| Formula | Symmetry | Case | Functional | Surface ionization potential [eV] |
|---|---|---|---|---|
| NaHgSe | C2/m | (010)-oriented surface, 13.4-Å-thick slab | HSE12 | 5.45 |